Simulation summary

1. double perovskite Sr$_2$YSbO$_6$, $\mathrm{Mg_{Y}}$: r²SCAN with HSE06 band edges ZPL energy for electron capture by the 0 charge state 4.64 eV, reorganization energy for electron capture by the q = 0 defect 1.20 eV, average vibrational quantum for electron capture by a centre of charge 0 54 meV, lower bound on the electron–phonon coupling strength (Huang–Rhys S) for electron capture at defect charge 0 22.3, classical nonradiative multiphonon (NMP) barrier for electron capture in charge state 0 2.47 eV, emission maximum assuming radiative electron capture by a center of charge 0 3.44 eV
2. CuAlTe2 in I-42d, Al on Cu's site: r²SCAN+rVV10 with HSE06 band edges (remark: further charges may be stable) ZPL energy for hole capture by the +1 charge state 1.40 eV, relaxation energy for hole capture in charge state +1 1.21 eV
3. gamma-BiB$_3$O$_6$ in No. 14, $\mathrm{N_{O}}$, site 4e at 0.15 0.63 0.62: r²SCAN with HSE06 band edges ZPL energy for electron capture by the 0 charge state 2.86 eV, reorganization energy for electron capture by the q = 0 defect 1.58 eV, average vibrational quantum for electron capture by a centre of charge 0 99 meV, classical nonradiative multiphonon (NMP) barrier for electron capture in charge state 0 0.26 eV, emission maximum assuming radiative electron capture by a center of charge 0 1.29 eV, photoluminescence linewidth at 300 K for recombination of a conduction-band electron with the defect in charge state 0 0.95 eV
4. BaSi4O9 in P-6c2, O vacancy, site 12l at 0.11 0.44 0.11: DFT-HSE06 (remark: further charges may be stable) ZPL energy for electron capture by the +1 charge state 3.19 eV, reorganization energy for electron capture by the q = +1 defect 1.81 eV, average vibrational quantum for electron capture by a centre of charge +1 76 meV, lower bound on the electron–phonon coupling strength (Huang–Rhys S) for electron capture at defect charge +1 23.9, classical nonradiative multiphonon (NMP) barrier for electron capture in charge state +1 0.26 eV, emission maximum assuming radiative electron capture by a center of charge +1 1.38 eV
5. In3GaP4 in P-43m, P on In's site: r²SCAN with HSE06 band edges ZPL energy for hole capture by the +1 charge state 0.95 eV, relaxation energy for hole capture in charge state +1 0.40 eV, mean energy of the phonons coupled to hole capture by a centre of charge +1 30 meV, lower-bound estimate of the Huang–Rhys parameter S for hole trapping in charge state +1 13.2, classical activation energy for non-radiative capture of a hole by the defect with charge +1 0.19 eV, luminescence band maximum for radiative capture of a hole by the defect with charge +1 0.55 eV
6. two-layer pseudowollastonite (CaSiO$_3$) in No. 15, $\mathrm{C_{O}}$, site 8f at 0.11 0.31 0.75: r²SCAN with HSE06 band edges (remark: further charges may be stable) ZPL energy for electron capture by the +1 charge state 3.44 eV, reorganization energy for electron capture by the q = +1 defect 1.31 eV, average vibrational quantum for electron capture by a centre of charge +1 94 meV, lower bound on the electron–phonon coupling strength (Huang–Rhys S) for electron capture at defect charge +1 14.0, classical nonradiative multiphonon (NMP) barrier for electron capture in charge state +1 0.87 eV, emission maximum assuming radiative electron capture by a center of charge +1 2.13 eV
7. tetragonal Er$_2$Ge$_2$O$_7$, $\mathrm{Sb_{Ge}}$: r²SCAN with HSE06 band edges ZPL energy for hole capture by the -1 charge state 3.55 eV, relaxation energy for hole capture in charge state -1 2.18 eV, luminescence band maximum for radiative capture of a hole by the defect with charge -1 1.36 eV, emission bandwidth at 300 K for hole capture by a center of charge -1 0.83 eV
8. O1 Se1 Th1 in No. 129, $\mathrm{Se_{i}}$: r²SCAN with HSE06 band edges (remark: further charges may be stable) ZPL energy for electron capture by the +2 charge state 1.20 eV, reorganization energy for electron capture by the q = +2 defect 1.02 eV
9. Cs1 Na1 Te1 in No. 129, $\mathrm{Fe_{Na}}$: r²SCAN+rVV10 with HSE06 band edges ZPL energy for hole capture by the 0 charge state 1.92 eV, relaxation energy for hole capture in charge state 0 0.34 eV, mean energy of the phonons coupled to hole capture by a centre of charge 0 15 meV, lower-bound estimate of the Huang–Rhys parameter S for hole trapping in charge state 0 22.3, classical activation energy for non-radiative capture of a hole by the defect with charge 0 1.86 eV, luminescence band maximum for radiative capture of a hole by the defect with charge 0 1.58 eV
10. Ba3 O12 Sr1 W2 Zn2 in No. 160, $\mathrm{V_{Ba}}$, site 3a at 0 0 0.25: r²SCAN with HSE06 band edges ZPL energy for electron capture by the +2 charge state 3.05 eV
11. In1 O4 V1 in No. 63, antisite vanadium on the indium sublattice: r²SCAN with HSE06 band edges ZPL energy for hole capture by the 0 charge state 2.53 eV, relaxation energy for hole capture in charge state 0 0.60 eV, mean energy of the phonons coupled to hole capture by a centre of charge 0 94 meV, luminescence band maximum for radiative capture of a hole by the defect with charge 0 1.93 eV
12. LiSi2N3 in Cmc21, Si on N's site, site 4a at 0 0.23 0.57: r²SCAN with HSE06 band edges (remark: further charges may be stable) ZPL energy for hole capture by the -1 charge state 3.51 eV, relaxation energy for hole capture in charge state -1 0.62 eV, mean energy of the phonons coupled to hole capture by a centre of charge -1 88 meV, lower-bound estimate of the Huang–Rhys parameter S for hole trapping in charge state -1 7.0, classical activation energy for non-radiative capture of a hole by the defect with charge -1 3.37 eV, luminescence band maximum for radiative capture of a hole by the defect with charge -1 2.89 eV
13. stannite CuZn2InS4 in I-42m, N on S's site: r²SCAN with HSE06 band edges (remark: further charges may be stable) ZPL energy for electron capture by the 0 charge state 1.45 eV, reorganization energy for electron capture by the q = 0 defect 0.19 eV, average vibrational quantum for electron capture by a centre of charge 0 33 meV, lower bound on the electron–phonon coupling strength (Huang–Rhys S) for electron capture at defect charge 0 5.7, classical nonradiative multiphonon (NMP) barrier for electron capture in charge state 0 2.12 eV, emission maximum assuming radiative electron capture by a center of charge 0 1.27 eV
14. AgInTeS in Cc, In vacancy: r²SCAN+rVV10 with HSE06 band edges (remark: further charges may be stable) ZPL energy for electron capture by the 0 charge state 0.78 eV, reorganization energy for electron capture by the q = 0 defect 0.64 eV, average vibrational quantum for electron capture by a centre of charge 0 15 meV, lower bound on the electron–phonon coupling strength (Huang–Rhys S) for electron capture at defect charge 0 43.8, classical nonradiative multiphonon (NMP) barrier for electron capture in charge state 0 0.01 eV
15. Li5ReO6 in C2/m, Mo on Re's site: r²SCAN with HSE06 band edges ZPL energy for electron capture by the 0 charge state 2.32 eV, reorganization energy for electron capture by the q = 0 defect 1.44 eV, average vibrational quantum for electron capture by a centre of charge 0 56 meV, lower bound on the electron–phonon coupling strength (Huang–Rhys S) for electron capture at defect charge 0 25.9, classical nonradiative multiphonon (NMP) barrier for electron capture in charge state 0 0.13 eV, emission maximum assuming radiative electron capture by a center of charge 0 0.87 eV
16. ZnTe in F-43m, interstitial Te: r²SCAN+rVV10 with HSE06 band edges ZPL energy for electron capture by the +1 charge state 1.97 eV, reorganization energy for electron capture by the q = +1 defect 0.15 eV, average vibrational quantum for electron capture by a centre of charge +1 21 meV, lower bound on the electron–phonon coupling strength (Huang–Rhys S) for electron capture at defect charge +1 6.9, classical nonradiative multiphonon (NMP) barrier for electron capture in charge state +1 5.67 eV, emission maximum assuming radiative electron capture by a center of charge +1 1.82 eV
17. BaSi6N8 in Imm2, C on N's site, site 4d at 0 0.32 0.14: r²SCAN with HSE06 band edges ZPL energy for electron capture by the 0 charge state 2.78 eV, reorganization energy for electron capture by the q = 0 defect 0.67 eV, average vibrational quantum for electron capture by a centre of charge 0 85 meV, lower bound on the electron–phonon coupling strength (Huang–Rhys S) for electron capture at defect charge 0 7.9, classical nonradiative multiphonon (NMP) barrier for electron capture in charge state 0 1.66 eV, emission maximum assuming radiative electron capture by a center of charge 0 2.11 eV
18. O7 Ti2 Tm2 in No. 227, $\mathrm{Tm_{Ti}}$: r²SCAN with HSE06 band edges ZPL energy for electron capture by the 0 charge state 3.53 eV, reorganization energy for electron capture by the q = 0 defect 1.03 eV, average vibrational quantum for electron capture by a centre of charge 0 57 meV, lower bound on the electron–phonon coupling strength (Huang–Rhys S) for electron capture at defect charge 0 17.9, emission maximum assuming radiative electron capture by a center of charge 0 2.50 eV
19. Hf3 N2 O3 in No. 8, $\mathrm{Al_{Hf}}$, site 2a at 0.73 0 0.88: r²SCAN with HSE06 band edges ZPL energy for electron capture by the 0 charge state 3.60 eV, reorganization energy for electron capture by the q = 0 defect 1.10 eV, average vibrational quantum for electron capture by a centre of charge 0 51 meV, lower bound on the electron–phonon coupling strength (Huang–Rhys S) for electron capture at defect charge 0 21.7, classical nonradiative multiphonon (NMP) barrier for electron capture in charge state 0 1.41 eV, emission maximum assuming radiative electron capture by a center of charge 0 2.49 eV
20. Ca2 O10 Si2 Sn1 Ti1 in No. 2, $\mathrm{Pr_{Ca}}$: r²SCAN with HSE06 band edges (remark: further charges may be stable) ZPL energy for hole capture by the 0 charge state 3.81 eV, relaxation energy for hole capture in charge state 0 1.01 eV, mean energy of the phonons coupled to hole capture by a centre of charge 0 80 meV, lower-bound estimate of the Huang–Rhys parameter S for hole trapping in charge state 0 12.6, classical activation energy for non-radiative capture of a hole by the defect with charge 0 1.94 eV, luminescence band maximum for radiative capture of a hole by the defect with charge 0 2.80 eV
21. B1 F2 K1 O1 in No. 14, $\mathrm{S_{F}}$, site 4e at 0.09 0.72 0.37: r²SCAN with HSE06 band edges ZPL energy for electron capture by the 0 charge state 4.26 eV, reorganization energy for electron capture by the q = 0 defect 1.37 eV, average vibrational quantum for electron capture by a centre of charge 0 78 meV, emission maximum assuming radiative electron capture by a center of charge 0 2.89 eV, photoluminescence linewidth at 300 K for recombination of a conduction-band electron with the defect in charge state 0 0.81 eV
22. hexagonal Ga2S3 in P61, Sm on Ga's site, site 6a at 0.01 0.33 0: r²SCAN with HSE06 band edges ZPL energy for electron capture by the +1 charge state 2.60 eV, reorganization energy for electron capture by the q = +1 defect 0.66 eV, average vibrational quantum for electron capture by a centre of charge +1 31 meV, lower bound on the electron–phonon coupling strength (Huang–Rhys S) for electron capture at defect charge +1 21.4, classical nonradiative multiphonon (NMP) barrier for electron capture in charge state +1 1.43 eV, emission maximum assuming radiative electron capture by a center of charge +1 1.94 eV
23. Ca5SeS4 in C2/m, Ca vacancy, site 2a at 0 0 0: r²SCAN with HSE06 band edges ZPL energy for electron capture by the -1 charge state 2.54 eV, reorganization energy for electron capture by the q = -1 defect 0.43 eV, average vibrational quantum for electron capture by a centre of charge -1 30 meV, lower bound on the electron–phonon coupling strength (Huang–Rhys S) for electron capture at defect charge -1 14.5, classical nonradiative multiphonon (NMP) barrier for electron capture in charge state -1 2.59 eV, emission maximum assuming radiative electron capture by a center of charge -1 2.11 eV
24. Ca1 Hf1 O7 Ti2 in No. 2, $\mathrm{Ti_{Hf}}$, site 2i at 0.5 0.76 0.97: r²SCAN with HSE06 band edges (remark: further charges may be stable) ZPL energy for electron capture by the +4 charge state 3.47 eV, classical nonradiative multiphonon (NMP) barrier for electron capture in charge state +4 0.03 eV
25. As3 Ga5 Se3 in No. 25, $\mathrm{Se_{Ga}}$, site 2h at 0.5 0.17 0.5: r²SCAN+rVV10 with HSE06 band edges ZPL energy for electron capture by the 0 charge state 0.90 eV, reorganization energy for electron capture by the q = 0 defect 0.54 eV, average vibrational quantum for electron capture by a centre of charge 0 18 meV, classical nonradiative multiphonon (NMP) barrier for electron capture in charge state 0 0.06 eV
26. Bi3 S6 Sb1 in No. 11, $\mathrm{V_{S}}$, site 2e at 0.75 0.25 0.2: r²SCAN+rVV10 with HSE06 band edges (remark: further charges may be stable) ZPL energy for hole capture by the 0 charge state 0.96 eV, relaxation energy for hole capture in charge state 0 0.44 eV, mean energy of the phonons coupled to hole capture by a centre of charge 0 15 meV, lower-bound estimate of the Huang–Rhys parameter S for hole trapping in charge state 0 29.1, classical activation energy for non-radiative capture of a hole by the defect with charge 0 0.16 eV, luminescence band maximum for radiative capture of a hole by the defect with charge 0 0.52 eV
27. rhombohedral Al$_4$C$_3$, $\mathrm{V_{Al}}$, site 6c at 0 0 0.29: r²SCAN with HSE06 band edges ZPL energy for hole capture by the -3 charge state 1.67 eV, relaxation energy for hole capture in charge state -3 0.42 eV, mean energy of the phonons coupled to hole capture by a centre of charge -3 67 meV, lower-bound estimate of the Huang–Rhys parameter S for hole trapping in charge state -3 6.3, classical activation energy for non-radiative capture of a hole by the defect with charge -3 0.93 eV, luminescence band maximum for radiative capture of a hole by the defect with charge -3 1.25 eV
28. Mg1 S3 Zn2 in No. 44, $\mathrm{Fe_{Mg}}$: r²SCAN with HSE06 band edges ZPL energy for electron capture by the +1 charge state 2.40 eV, reorganization energy for electron capture by the q = +1 defect 0.31 eV, average vibrational quantum for electron capture by a centre of charge +1 33 meV, lower bound on the electron–phonon coupling strength (Huang–Rhys S) for electron capture at defect charge +1 9.5, classical nonradiative multiphonon (NMP) barrier for electron capture in charge state +1 3.47 eV, emission maximum assuming radiative electron capture by a center of charge +1 2.09 eV
29. PtS2 in R-3m, Pt vacancy: r²SCAN+rVV10 with HSE06 band edges ZPL energy for hole capture by the -1 charge state 1.24 eV, relaxation energy for hole capture in charge state -1 0.19 eV, mean energy of the phonons coupled to hole capture by a centre of charge -1 27 meV, lower-bound estimate of the Huang–Rhys parameter S for hole trapping in charge state -1 7.1, classical activation energy for non-radiative capture of a hole by the defect with charge -1 1.40 eV
30. karrooite (MgTi$_2$O$_5$) in No. 63, $\mathrm{Al_{Ti}}$: r²SCAN with HSE06 band edges ZPL energy for electron capture by the 0 charge state 3.51 eV
31. Mg2GeO4 in Pnma, Mg on Ge's site: r²SCAN with HSE06 band edges (remark: further charges may be stable) ZPL energy for electron capture by the -1 charge state 2.26 eV, reorganization energy for electron capture by the q = -1 defect 1.23 eV, average vibrational quantum for electron capture by a centre of charge -1 60 meV, lower bound on the electron–phonon coupling strength (Huang–Rhys S) for electron capture at defect charge -1 20.3, classical nonradiative multiphonon (NMP) barrier for electron capture in charge state -1 0.22 eV, emission maximum assuming radiative electron capture by a center of charge -1 1.04 eV
32. F1 Na1 O4 P1 Y1 in No. 12, $\mathrm{Cr_{Y}}$: r²SCAN with HSE06 band edges (remark: further charges may be stable) ZPL energy for hole capture by the -1 charge state 3.97 eV, relaxation energy for hole capture in charge state -1 1.48 eV, mean energy of the phonons coupled to hole capture by a centre of charge -1 67 meV, lower-bound estimate of the Huang–Rhys parameter S for hole trapping in charge state -1 22.2, classical activation energy for non-radiative capture of a hole by the defect with charge -1 1.05 eV, luminescence band maximum for radiative capture of a hole by the defect with charge -1 2.49 eV